Calculated properties

When CoFeO(PO₄) (space group #62) is calculated with r2SCAN+U, the net magnetization is 0.00 μ_B/atom.

When Ga₃Br₅ (space group #63) is calculated with r2SCAN+rVV10, the net magnetization is 0.00 μ_B/atom.

We ran r²SCAN on BaPtAl6 (space group Imm2) and found that its net magnetization is 0.00 μ_B/atom.

When Cu₂MnAl Heusler alloy (space group #225) is calculated with LDA, the net magnetization is 0.81 μ_B/atom. In experiments on it, the saturation moment per atom is 1.02 μB (0 K).

When MnFeAuC (space group P2/m) is calculated with HSE, the net magnetization is 1.54 μ_B/atom.

We ran r²SCAN on La5Sn (space group Cmmm) and found that its net magnetization is 0.06 μ_B/atom.

When Ag₄W₅O₁₇ (space group #2) is calculated with HSE, the net magnetization is 0.00 μ_B/atom.

When ZrTiTe3 (space group P21/m) is calculated with r²SCAN (remark: the magnetic order is undecided), the net magnetization is 0.00 μ_B/atom.

When fluorite EuF₂ is calculated with PBE+D3, the net magnetization is 2.33 μ_B/atom.

When CsZnBe₂F₈ (space group #148) is calculated with r²SCAN, the net magnetization is 0.08 μ_B/atom.

We ran r2SCAN+rVV10 on Tl8NpSe6 (space group R-3) and found that its net magnetization is 0.00 μ_B/atom.

We ran r²SCAN on Th₂CoSi₃ (space group #69) and found that its net magnetization is 0.00 μ_B/atom.

When Cs₄KMg₃F₁₂ (space group #229) is calculated with r²SCAN, the net magnetization is 0.05 μ_B/atom.

We ran r²SCAN on Ti8AlBi2 (space group C2/m) and found that its net magnetization is 0.00 μ_B/atom.

We ran r2SCAN+rVV10 on Ni₃Te₄ (space group #166) and found that its net magnetization is 0.00 μ_B/atom.

We ran r²SCAN on Sr4AgTe5 (space group P3m1) (remark: the magnetic order is undecided) and found that its net magnetization is 0.04 μ_B/atom.

We ran r2SCAN+SOC on L10 NiPt (space group #123) (+1.5% shear strain between [001] and [100]) and found that its net magnetization is 0.60 μ_B/atom. Experiment gives unstrained NiPt (disordered, Fm-3m) a saturation moment per atom of 0.25 μB (disordered, vibrating sample magnetometer).

When NiTh₂O₄ (space group #164) is calculated with r²SCAN (remark: the magnetic order is undecided), the net magnetization is 0.11 μ_B/atom.

We ran r2SCAN+U on BaYbCo4O7 (space group Pna21) and found that its net magnetization is 0.00 μ_B/atom.

We ran r²SCAN on eta-carbide Mo₃Co₃C and found that its net magnetization is 0.83 μ_B/atom.

We ran HSEsol on Sr₇NiGa₁₆Te₁₆Se₁₆ (space group #3) and found that its net magnetization is 0.00 μ_B/atom.

We ran r²SCAN on Bi₂MgMnS₄Br₂ (space group #12) and found that its net magnetization is 0.00 μ_B/atom.

When ScMgCo (space group #107) is calculated with r²SCAN, the net magnetization is 0.14 μ_B/atom.

When Mg₈Cd₁₅BeSe₁₆S₈ (space group #1) is calculated with HSEsol, the net magnetization is 0.00 μ_B/atom.